DFT results

When AgPu(SO₄)₂ [C2/m] is calculated with r2SCAN+U, the unsigned on-site spin magnetic moment (Pu, w/ SOC) is 4.36 μ_B and the total spin mag. moment incl. SO coupling is 4.87 μB per formula unit. We ran r2SCAN meta-GGA on EuAcPd₄ [F4̄3m] and found that its unsigned on-site spin magnetic moment (Eu, w/ SOC) is 6.82 μ_B and its total spin mag. moment incl. SO coupling is 7.16 μB per formula unit. We ran r2SCAN meta-GGA on Ni₂Pt₈Au [C2/m] and found that its unsigned on-site spin magnetic moment (Ni, w/ SOC) is 1.10 μ_B, its unsigned on-site spin magnetic moment (Pt, w/ SOC) is 0.22 μ_B and its total spin mag. moment incl. SO coupling is 3.77 μB per formula unit. We ran r2SCAN meta-GGA on NaNpTiO₅ [C2/c] and found that its unsigned on-site spin magnetic moment (Np, w/ SOC) is 1.66 μ_B and its total spin mag. moment incl. SO coupling is 1.89 μB per formula unit.